Computed values

Sc2FeCu (space group P4/mmm, No. 123) by DFT-r2SCAN => mean Bader charge (Sc) 1.41 e, mean Bader charge (Fe) -1.44 e, mean Bader charge (Cu) -1.37 e
Hf4NO (space group P21/c, No. 14), (110) facet, 9.3 Å film by DFT-PBEsol => work function 3.23 eV
C2H6KN4O4P (space group Fdd2, No. 43), (110) facet, H-terminated, with O, N, C (out of CH2), 2 H (out of CH2), H, ON, OH2, 2 N and O beneath by r2SCAN+rVV10 => surface energy 0.35 J/m²
Mg4Rh2GaAl (space group P-6m2) by DFT-r2SCAN => electrons per atom (filled shells, Rh 4d) 8.8, band centre from the Fermi level (filled shells, Rh 4d) -2.47 eV, electrons per atom (filled shells, Ga 4s) 1.4, band centre from the Fermi level (filled shells, Ga 4s) -6.62 eV, electrons per atom (filled shells, Ga 4p) 2.8, band centre from the Fermi level (filled shells, Ga 4p) -2.87 eV
HfZr2C2 (space group Fddd) by DFT-r2SCAN => ratio of the second-greatest to the greatest of the three principal plasma energies 0.76, share of sunlight that a flat surface absorbs 51 %, transmittance of daylight through a film 10 nm thick 35 %, plasmonic quality −ε1/ε2 at 633 nm 0.00, reflectance at 633 nm 47 %, contrast of the reflectance between polarisations at 633 nm 8 points
Mg2Hf3N (space group R3m, No. 160) by DFT-r2SCAN (remark: the magnetic order is undecided) => largest atomic moment 0.25 μB, magnetisation 0.07 T, size of the spin polarisation at Fermi level 11 %, lead of parallel spins over the best other order 3 meV per magnetic atom
Rb3Au3P2 (space group R-3m, No. 166) by a model fitted to full electron-phonon transport (PBEsol, on bands fitted to HSE06's, with spin-orbit coupling) => best power factor with holes, as a mean over directions, by a model fitted to full matrix elements 4.3 μW/(cm K²)
CrMo17N36 (space group R3m, No. 160) by DFT-r2SCAN => shear modulus 218 GPa, Young's modulus 540 GPa
Ir4Zn5 (space group I4/mmm, No. 139) by DFT-r2SCAN => mean interband ε2 from 800 to 2500 nm 27
Sr2Cu3O5 (space group Immm, No. 71) by DFT (HSE06) => band gap of the HSE06 run from which G0W0 starts 2.43 eV
Ba2Pd6AsP (space group R-3m, No. 166) by DFT-r2SCAN => mean interband ε2 from 800 to 2500 nm 19
calcite-type VBO3 (space group R-3c) by r2SCAN+U => mean Bader charge (V) 2.02 e, mean Bader charge (B) 2.42 e, mean Bader charge (O) -1.48 e
CsMgPO4·6H2O (space group F-43m, No. 216) by DFT-HSE06 => theoretical band gap 6.44 eV
Li5AlS4 (space group P21/m) by DFT-r2SCAN => bulk modulus 37 GPa
WReCoB2 (space group Imm2, No. 44), (112) facet, no spin by DFT-r2SCAN => surface energy 2.88 J/m²
HgCdTe2 (space group Cm, No. 8), electrons in the conduction band by HSE06 + spin-orbit coupling => Seebeck coefficient at 300 K (doping 1e+18 per cm³) -128 μV/K, Seebeck coefficient at 300 K (doping 1e+19 per cm³) -42 μV/K
SrPd3Tl2 (space group P6/mmm, No. 191) by DFT-r2SCAN => states at the Fermi level 0.24 per eV per atom
ZnInF5 (space group C2/c) by DFT-r2SCAN => electrons per atom (filled shells, F 2p) 5.7, band centre from the valence band top (filled shells, F 2p) -2.49 eV
Ta3NbW2Ag2 (space group Pmm2, No. 25), at 6 GPa by DFT-PBEsol => density of states within about 0.2 eV of the Fermi level 0.811 states/eV per atom
PaIBr6 (space group C2/m) by r2SCAN+rVV10 => energy above hull 38 meV/atom, cohesive energy 3.30 eV/atom, density 4.39 g/cm³, formation energy with spin-orbit coupling -1.164 eV/atom
Ta3Nb2 (space group I4/mmm, No. 139) by DFT-r2SCAN => bulk modulus 192 GPa
double hexagonal close-packed Ce by DFT-r2SCAN => reflectance (450 nm) 72 %, reflectance (550 nm) 74 %, reflectance (633 nm) 70 %, reflectance (650 nm) 69 %
K2N2SO5 (space group Pnma) by DFT-r2SCAN => electron density of states mass 12 m_e, effective density of conduction states at 300 K 1.1e+21 per cm³, distance to the next conduction band 0.00 eV, hole mass 9.5 m_e, hole density of states mass 11 m_e, effective density of valence states at 300 K 8.6e+20 per cm³
Sc4Al3GaO12 (space group P-1, No. 2) by SevenNet-0 (machine-learned potential) => lowest optical phonon at the zone centre (negative if imaginary) 117.2 cm⁻¹
CsCl-type CuBe, (211) facet by DFT-PBEsol => surface energy 2.27 J/m²
TiW3(PO4)6 (space group P1, No. 1) by r2SCAN+U => elastic constant (C44) 58.5 GPa, elastic constant (C55) 55.9 GPa, elastic constant (C66) 47.6 GPa, elastic constant (C14) -21.1 GPa, elastic constant (C15) -15.3 GPa, elastic constant (C16) -6.1 GPa
hexagonal strontium(0001)/tetragonal titanium diantimonide (112) by r2SCAN+rVV10 => work of separation 1.89 J/m², shortest distance across 3.17 Å, contact potential -1.62 eV
Rb2Au2UTe4 (space group C2/m) by r2SCAN+rVV10 => band centre from the Fermi level (filled shells, U 5f) -0.77 eV, electrons per atom (filled shells, Te 5s) 1.8, band centre from the Fermi level (filled shells, Te 5s) -11.13 eV, electrons per atom (filled shells, Te 5p) 4.6, band centre from the Fermi level (filled shells, Te 5p) -2.45 eV
Ca8NiAu2 (space group C2/m, No. 12) by DFT-r2SCAN => resistivity times mean free path along worst axis 38.2 ×10⁻¹⁶ Ω m²
Sc2ZrSe (space group Cmcm) by DFT-r2SCAN => states at the Fermi level per eV per atom of its element (Sc 3d) 1.04, states at the Fermi level per eV per atom of its element (Zr 4d) 0.73, states at the Fermi level per eV per atom of its element (Se 4p) 0.051
Sc2O2Se (space group P-3m1) by DFT-PBEsol (remark: doubtful) => lattice constant c 6.414 Å
Ba2MnTiO6 (space group Fm-3m, No. 225) by r2SCAN+U shifted to the HSE06 gap => refractive index at long wavelengths 2.44, electronic permittivity 5.94, refractive index at 589 nm 2.62, Abbe number 8.6, onset of direct absorption at 1 per μm 2.93 eV, theoretical onset above band gap 0.11 eV